Formula	Space group	Case	Method	Remark	Result
Y5FeAg4	P4/mmm, no. 123	-	DFT-r2SCAN	-	D(E) averaged from about 0.2 eV below to about 0.2 eV above E_F 0.884 states/eV per atom; spin polarization ratio near the Fermi energy -23.39 %; largest on-site spin moment 2.432 μ_B
C13H9ClN2O2	P21, no. 4	-	r²SCAN+rVV10	-	E_form -0.09 eV atom⁻¹
V2CrFe	Fm-3m, no. 225	-	RPA@PBEsol	doubtful: it includes the strain energy of another functional's geometry	E_form -0.13 eV atom⁻¹
Pt3Se4Te2	P3m1, no. 156	+1.6% strain along the [11-20] axis, no transverse cell relaxation	r²SCAN+D3(BJ)	-	D(E) averaged from about 0.2 eV below to about 0.2 eV above E_F 0.294 states/eV per atom; energy relative to the unstrained structure 3.045 meV atom⁻¹; σ (uniaxial, tension positive) 2.748 GPa
Ga2SbTe4Cl7	P21/c, no. 14	-	r²SCAN+rVV10	-	E_hull 0.0 meV atom⁻¹; cohesive energy E_c 2.92 eV atom⁻¹; calculated density 3.92 g/cc; heat of formation with spin-orbit effects included -0.914 eV atom⁻¹
Sc4C2S	Cmcm	-	DFT-r2SCAN	-	elastic stiffness constant C44 75.1 GPa; elastic stiffness constant C55 76.0 GPa; elastic stiffness constant C66 94.4 GPa
Ti2Ru5GaB2	P4/mbm, no. 127	-	DFT-r2SCAN	-	mean atoms-in-molecules (AIM) charge on Ti 1.54 e; mean atoms-in-molecules (AIM) charge on Ru -0.57 e; mean atoms-in-molecules (AIM) charge on Ga 0.32 e; mean atoms-in-molecules (AIM) charge on B -0.27 e
ordered ZnTe0.5Se0.5	Cm, no. 8	temperature: 300 K	r²SCAN+rVV10	-	lattice thermal conductivity κ_L in the a direction 10 W/m·K; lattice thermal conductivity along [010] 11 W/m·K; lattice thermal conductivity along the c axis 11 W/m·K
Pt3Co5Pd2	P3m1	-	AM05	-	net magnetization 1.08 μB per atom
ZnGaSi2P4	C2, no. 5	-	r²SCAN+rVV10	-	calculated density 3.46 g/cc; E_hull (compound itself excluded from the hull) 92 meV atom⁻¹; cohesive energy E_c 3.84 eV atom⁻¹; D(E_F) 0.10 per eV per atom
a-Ga0.9La0.1O1.5 in contact with 4H-SiC	-	-	DFT-r2SCAN	a learned potential made the glass	density of the insulating layer 5.070 g/cc; ion-clamped dielectric constant of the insulator 3.441
K4Fe2O5(010) slab	P21/c, no. 14	O-terminated, with O and KFe beneath	r²SCAN+U	-	filled surface-state level above E_v 0.39 eV; depth of empty surface states below the conduction band minimum 1.74 eV; directionally averaged tensile surface stress 0.3 N/m
interface between Sn(100) and KCl(001)	-	-	r²SCAN+rVV10	this method failed a lab check: a work of adhesion's change between two substrates	work of separation W_sep 0.24 J m⁻²; work of adhesion W_ad (at most 2γ_metal) 0.24 J m⁻²
RbCu2VS4	Ama2, no. 40	magnesium replacing copper, Wyckoff position 4a (0, 0, 0.26)	r²SCAN with HSE06 band edges	-	full width at half maximum of the emission band at 300 K for electron capture at charge +1 0.25 eV
TiRh4Al3	I4/mmm	-	DFT-PBEsol	-	incompressibility 213 GPa
Pt7I8Br6	P1	-	DFT-r2SCAN	-	net magnetization 0.00 μB per atom
Zr5Ge3/6H-SiC(0001) stack	-	-	r²SCAN with HSE06 band edges	this method failed its lab check	n-type Schottky barrier height 0.75 eV; p-type Schottky barrier height 2.15 eV
Sn0.71Ga0.15In0.14O1.86 glass	-	-	r²SCAN+rVV10	a learned potential made the glass	mass density (ρ) 6.47 g/cc
HgZn2AsI3(010) slab	Pmm2, no. 25	-	r²SCAN+rVV10	-	E_surf 0.29 J m⁻²
LaCoGa4	Cmcm, no. 63	-	DFT-r2SCAN	-	interband imaginary permittivity ε″ at 3 eV 16; interband imaginary permittivity ε″ at 5 eV 8.6
La4MgFe	F-43m, no. 216	-	DFT-r2SCAN	-	shortest La–Fe distance 2.86 angstrom; Mg–Mg nearest-neighbor distance 3.14 angstrom; shortest La–Mg distance 3.52 angstrom
Ba2N	R-3m, no. 166	-	r²SCAN+rVV10	-	vibrational free energy at 50 K 23 meV atom⁻¹; vibrational free energy at 100 K 16 meV atom⁻¹; vibrational free energy at 200 K -11 meV atom⁻¹; vibrational free energy at 298 K -49 meV atom⁻¹; vibrational free energy at 600 K -209 meV atom⁻¹; vibrational free energy at 1000 K -482 meV atom⁻¹
Pm-3m YB6(110) on R-3m CaGa2As2(11-20)	-	-	r²SCAN+rVV10	-	shortest nearest-neighbor distance across the interface 2.05 angstrom; interfacial dipole energy 1.68 eV
Ca2PuBr6	R-3	-	r²SCAN+rVV10	-	E_form -2.06 eV atom⁻¹
GaB2NSb2	P3m1, no. 156	-	SevenNet-0 (machine-learned potential)	without LO-TO splitting	highest phonon wavenumber at q = 0 (without LO–TO splitting) 922 cm^-1
P-4m2 InGaP2(100) [zincblende (110)] on Fm-3m PbS(100)	-	-	r²SCAN+rVV10 with HSE06 band edges	-	band offset VBM(film) − VBM(substrate) -0.152 eV; band offset CBM(film) − CBM(substrate) 1.19 eV
Ca2CoTaO6	P21/m, no. 11	-	r²SCAN+U	-	calculated smallest valence-to-conduction band separation at the same k-point 1.90 eV; calculated electronic band gap E_g with SOC included 1.88 eV
Nb2NiIr	P4/mmm, no. 123	-	DFT-r2SCAN	-	mean Bader atomic volume of niobium 13.4 Å3; mean Bader atomic volume of nickel 13.0 Å3; mean Bader atomic volume of iridium 20.1 Å3
Tl3La2TbS6	C2/m, no. 12	-	r²SCAN+rVV10	-	E_form -1.73 eV atom⁻¹
Cu2CdSiTeSe3	Cm, no. 8	fluorine replacing selenium, 4b (0.36 0.28 0.22), allowed μ_i giving the lowest defect E_form	r²SCAN with HSE06 band edges	-	formation energy with the Fermi level at midgap 1.49 eV
InGeSe	R-3m	-	r²SCAN+rVV10	-	root-mean-square displacement of indium along the c axis at 298 K 0.119 angstrom; √⟨u_⊥c²⟩ of In at 298 K 0.113 angstrom; root-mean-square displacement of germanium along the c axis at 298 K 0.112 angstrom; √⟨u_⊥c²⟩ of Ge at 298 K 0.098 angstrom; root-mean-square displacement of selenium along the c axis at 298 K 0.119 angstrom; √⟨u_⊥c²⟩ of Se at 298 K 0.108 angstrom
CaAgPO4(112) slab	Cmcm, no. 63	O-terminated, with O beneath	DFT-r2SCAN	-	calculated E_gap at the surface 2.54 eV